Computed values

## BiMg2IrO8 (space group Cmmm), at 300 K
DFT (r2SCAN) results
frequency below which heat is carried in 100 nm grains (50%): 82 cm-1
frequency below which heat is carried in 100 nm grains (90%): 210 cm-1

## Ba2Sb2O7 (space group Imma), at 600 K
DFT (r2SCAN) results
frequency below which heat is carried in 100 nm grains (50%): 80 cm-1
frequency below which heat is carried in 100 nm grains (90%): 352 cm-1

## Ag2Ga2Te3Se (space group C2), at 300 K
r2SCAN+rVV10 results
frequency below which heat is carried in 100 nm grains (50%): 37 cm-1
frequency below which heat is carried in 100 nm grains (90%): 87 cm-1

## BiB3O6 (space group Pca2_1), at 300 K
DFT (r2SCAN) results
frequency below which heat is carried in 100 nm grains (50%): 167 cm-1
frequency below which heat is carried in 100 nm grains (90%): 500 cm-1

## Zn2AlAsO6 (space group C2/c), at 300 K
DFT (r2SCAN) results
frequency below which heat is carried in 100 nm grains (50%): 79 cm-1
frequency below which heat is carried in 100 nm grains (90%): 258 cm-1

## TbN (space group Fm-3m), at 600 K
DFT (r2SCAN) results
frequency below which heat is carried in 100 nm grains (50%): 125 cm-1
frequency below which heat is carried in 100 nm grains (90%): 351 cm-1

## Ba4Cu2O7 (space group P21/c), at 300 K
DFT (r2SCAN) results
frequency below which heat is carried in 100 nm grains (50%): 59 cm-1
frequency below which heat is carried in 100 nm grains (90%): 128 cm-1

## SrVO2(PO4) (space group P2_1/c), at 600 K
DFT (r2SCAN) results
frequency below which heat is carried in 100 nm grains (50%): 59 cm-1
frequency below which heat is carried in 100 nm grains (90%): 291 cm-1

## KCoUSe3 (space group Cmcm), at 300 K
r2SCAN+rVV10 results
frequency below which heat is carried in 100 nm grains (50%): 49 cm-1
frequency below which heat is carried in 100 nm grains (90%): 125 cm-1

## Na4P2S6 (space group C2/m), at 300 K
DFT (r2SCAN) results
frequency below which heat is carried in 100 nm grains (50%): 53 cm-1
frequency below which heat is carried in 100 nm grains (90%): 164 cm-1

## CsNdS2 (space group R-3m), at 300 K
r2SCAN+rVV10 results
frequency below which heat is carried in 100 nm grains (50%): 58 cm-1
frequency below which heat is carried in 100 nm grains (90%): 121 cm-1

## Ba2Ge2Se5 (space group Pnma), at 600 K
r2SCAN+rVV10 results
frequency below which heat is carried in 100 nm grains (50%): 27 cm-1
frequency below which heat is carried in 100 nm grains (90%): 69 cm-1

## monoclinic SiAs, at 600 K
r2SCAN+rVV10 results
frequency below which heat is carried in 100 nm grains (50%): 75 cm-1
frequency below which heat is carried in 100 nm grains (90%): 140 cm-1

## ZrSnO3 (space group R-3), at 300 K
r2SCAN+rVV10 results
frequency below which heat is carried in 100 nm grains (50%): 61 cm-1
frequency below which heat is carried in 100 nm grains (90%): 164 cm-1

## NaBa3BiO6 (space group R-3c), at 600 K
DFT (r2SCAN) results
frequency below which heat is carried in 100 nm grains (50%): 50 cm-1
frequency below which heat is carried in 100 nm grains (90%): 139 cm-1

## Y2FeO5 (space group Pnma), at 300 K
r2SCAN+U results
frequency below which heat is carried in 100 nm grains (50%): 84 cm-1
frequency below which heat is carried in 100 nm grains (90%): 234 cm-1